compound; space group; method; result
BaSr₂Ti₃O₉; P3̄m1; DFT-PBEsol; "direction-averaged optical dielectric constant 6.505; isotropically averaged refractive index n(λ → ∞) 2.550; refractive index difference ne − no -0.004"
titanium orthosilicate; P4̄2₁m; DFT-PBE; "direction-averaged optical dielectric constant 5.890; isotropically averaged refractive index n(λ → ∞) 2.427"